DFT results

optPBE-vdW run on As8 Co3 Fe1 Rh4 in Cm finished: calculated band gap = 0.00 eV
DFT-r2SCAN run on GaNb2F11 in Ibam finished: electron effective mass = 4.00 m_e
r2SCAN+rVV10 shifted to the HSE06 gap run on C14H18Br2N2Pd in P-1 finished: refractive index at 589 nm (at 22° from a) = 1.78, refractive index at 589 nm (at 47° from b) = 1.87, refractive index at 589 nm (at 45° from b) = 1.93
r2SCAN+rVV10 run on orthorhombic Ba₃GeO(010) with an orthorhombic ZnGeN₂(010) overlayer finished: work of separation = 1.69 J/m², shortest distance across = 1.80 Å